Simulation summary

We ran DFT (r2SCAN) on the cobalt rhodium selenide CoRh<sub>2</sub>Se<sub>4</sub> [C2/m] and found that its E<sub>f</sub> is -0.44 eV/atom. We ran DFT (r2SCAN) on the scandium cadmium silicide Sc<sub>2</sub>CdSi<sub>2</sub> [P4/mbm] and found that its ρ is 4.640 g cm⁻³, its mean nearest-neighbor separation is 2.592 Å, its lattice parameter a is 6.868 Å, its c-axis lattice parameter is 3.923 Å and its average of the 4 shortest interatomic distances from the Cd site is 2.739 Å. We ran DFT (r2SCAN) on intermetallic SrNiAuGa<sub>2</sub> [P4/nmm] and found that its real relative permittivity (n² − k²) at 633 nm is -12 and its ε<sub>2</sub> at 633 nm is 15. We ran DFT (PBEsol) on intermetallic Co<sub>5</sub>Pd<sub>2</sub>Ni<sub>5</sub> [C2/m] and found that its E<sub>f</sub> is 0.03 eV/atom. When the copper mercury fluoride Cu<sub>2</sub>HgF<sub>4</sub> [C2/c] is calculated with DFT (r2SCAN), the modulus of the Cu atomic spin moment with SO coupling is 0.63 μ_B and the total spin magnetization with SOC is 1.62 μB per formula unit. We ran r2SCAN+rVV10 on H<sub>4</sub>N<sub>4</sub>TcV [Pbcm] and found that its modulus of rigidity (G) is 65 GPa and its elastic modulus is 156 GPa. We ran DFT (r2SCAN) on intermetallic SrPt<sub>6</sub>Au<sub>6</sub> [Immm] and found that its bare Drude plasma energy is 4.39 eV, its lowest principal unscreened plasma frequency is 4.18 eV, its plasmonic FOM (−Re ε/Im ε) at 633 nm is 0.42, its total solar absorptance of an opaque surface is 35 %, its daylight transmittance of a 10 nm film is 27 % and its hyperbolic window width is 0.00 eV. When free carriers (electrons) in ordered Hf<sub>0.5</sub>Zr<sub>0.5</sub>O<sub>2</sub> [P-4m2] is calculated with r2SCAN + spin-orbit coupling, the thermopower S with 1e+18 carriers/cm³ at 300 K is -506 uV/K, the thermopower S with 1e+19 carriers/cm³ at 300 K is -311 uV/K, the thermopower S with 1e+20 carriers/cm³ at 300 K is -138 uV/K and the thermopower S with 1e+21 carriers/cm³ at 300 K is -83 uV/K. We ran SOGGA on intermetallic Au<sub>2</sub>AgZn [P4/mmm] (remark: without LO-TO splitting) and found that its ω<sub>max</sub>(Γ) is 187 1/cm. When H<sub>2</sub>O<sub>4</sub>S [C2/c] is calculated with r2SCAN+rVV10, the Pugh's ductility index (B/G) is 1.54, the speed of sound (longitudinal) is 4.00 km/s, the speed of sound (transverse waves) is 2.36 km/s, the average elastic wave velocity v<sub>m</sub> is 2.62 km/s, the T<sub>Debye</sub> is 357 K and the minimum lattice thermal conductivity is 1.0 W/mK. We ran DFT (r2SCAN) on the hafnium aluminum boride Hf<sub>3</sub>AlB<sub>8</sub> [P6/mmm] and found that its bare Drude plasma energy is 4.04 eV, its lowest principal unscreened plasma frequency is 3.58 eV, its lowest bulk plasmon energy is 22.54 eV, its total solar absorptance of an opaque surface is 46 %, its daylight transmittance of a 10 nm film is 24 % and its hyperbolic window width is 0.00 eV. We ran DFT (r2SCAN) on the calcium gold phosphide Ca<sub>6</sub>Au<sub>2</sub>P [P2<sub>1</sub>/c] and found that its occupation n_5d per Au atom is 9.9, its occupied Au 5d band center relative to the Fermi level is -4.67 eV, its occupation n_3p per P atom is 5.0 and its occupied P 3p band center relative to the Fermi level is -2.47 eV. We ran r2SCAN+rVV10 on Cs2SiS3 [C2/m] (at 300 K) and found that its median phonon mean free path for heat conduction is 9.4 nm, its median speed of heat-carrying phonons is 1.7 km/s and its median relaxation time of heat-carrying phonons is 5.0 ps. We ran AM05 on neutral antisite Ag on the Al sublattice (Ag<sub>Al</sub>) in intermetallic Ca<sub>5</sub>Ag<sub>2</sub>Al [Fmmm] (32-atom cell, chemical potentials of the pure elements) (remark: doubtful: it includes the strain energy of another functional's geometry) and found that its ΔE<sub>f</sub> is -0.16 eV. We ran r2SCAN + spin-orbit coupling on the strontium lanthanum iodide SrLaI<sub>4</sub> [C2/c] (remark: The undoped crystal's own electrons and holes change the coefficient by 10 μV/K or more up to 10²⁰ per cm³ at 300 K, up to 10²⁰ at 600 K and up to 10²⁰ at 900 K, and the second set's often at heavier doping and lower temperature too. Those values hang on the overlap, and on giving electrons and holes the same relaxation time. r2SCAN can close a real gap) and found that its undoped electrical conductivity over relaxation time along the best-conducting direction at 300 K is 120 ×10¹⁸ per Ω m s, its undoped electrical conductivity over relaxation time along the best-conducting direction at 600 K is 150 ×10¹⁸ per Ω m s, its undoped electrical conductivity over relaxation time along the best-conducting direction at 900 K is 160 ×10¹⁸ per Ω m s, its undoped electrical conductivity normalised by relaxation time τ (second principal axis, 300 K) is 0.33 ×10¹⁸ per Ω m s, its undoped electrical conductivity normalised by relaxation time τ (second principal axis, 600 K) is 0.40 ×10¹⁸ per Ω m s and its undoped electrical conductivity normalised by relaxation time τ (second principal axis, 900 K) is 0.48 ×10¹⁸ per Ω m s. We ran r2SCAN with HSE06 band edges on a substitutional Mo impurity at the vanadium site (Mo<sub>V</sub>) in F<sub>2</sub>NaO<sub>2</sub>V [P2<sub>1</sub>] (remark: further charges may be stable; Its formation energy is below zero at every Fermi level, so either the crystal takes up this defect in bulk, or a competing phase that would limit it isn't listed) and found that its no. of unpaired e⁻ (charge +1) is 0.00 and its no. of unpaired e⁻ (charge 0) is 1. When CuOSSc [R-3m] is calculated with DFT (PBEsol), the harmonic mean of the directional hole effective masses is 0.739 m_0, the isotropic shear modulus μ (Hill approximation) is 58.24 GPa, the Young's modulus (Voigt–Reuss–Hill average) is 153.0 GPa, the c<sub>11</sub> is 203.5 GPa and the c<sub>12</sub> is 112.6 GPa. We ran DFT (r2SCAN) on Ni<sub>0.85</sub>W<sub>0.15</sub> metallic glass (remark: a learned potential made the glass) and found that its mass density is 11.300 g cm⁻³ and its formation energy is 0.122 eV/atom. We ran r2SCAN+rVV10 on LiF (100) on top of Ge (110), coincidence cell 2 and found that its W<sub>sep</sub> is 0.196 J m-2, its shortest nearest-neighbor distance across the interface is 3.06 Å and its interface dipole barrier is -0.319 eV. When Au(111) on GaN(11−20) (wurtzite structure) is calculated with r2SCAN+rVV10 (remark: this method failed its lab check), the W<sub>sep</sub> is 1.40 J m-2, the work of adhesion W<sub>ad</sub> (at most 2γ_metal) is 1.40 J m-2 and the angle of contact is 82 deg. We ran hybrid DFT (HSE06) on Hf6N2O [P-31m] and found that its lowest zone-centre optic mode frequency (negative when imaginary) is 106.4 1/cm. We ran r2SCAN+rVV10 on CsCm<sub>2</sub>Br<sub>6</sub> [P-31m] and found that its energy above hull (E<sub>hull</sub>) is 94 meV/atom, its cohesive energy is 3.92 eV/atom, its ρ is 4.96 g cm⁻³, its net magnetic moment is 0.00 μB per formula unit and its formation energy per atom including spin-orbit coupling is -1.884 eV/atom. We ran MS2 on ordered ScSi<sub>0.5</sub>Ge<sub>0.5</sub> [Amm2] (remark: doubtful: it includes the strain energy of another functional's geometry) and found that its E<sub>f</sub> is -0.83 eV/atom. We ran r2SCAN+D3(BJ) on ordered BiSeI<sub>0.5</sub>Br<sub>0.5</sub> [Pm] and found that its lowest zone-centre optic mode frequency (negative when imaginary) is 38.61 1/cm.